Calculations on spinel Mn2ZnO4 with an independent-particle absorption spectrum (r²SCAN, shifted to HSE06's gap) yield a Abbe number of 15.5, a long-wave birefringence by independent particles of 0.246, a long-wave refractive index by independent particles of 2.14, an electronic permittivity by independent particles of 4.58, a limiting solar efficiency of a film 50 nm thick of 1.9 % and a calculated height of the onset of absorption above the band gap of 0.09 eV. When it is measured, the refractive index is 2.14 (hetaerolite, at 589 nm, along c).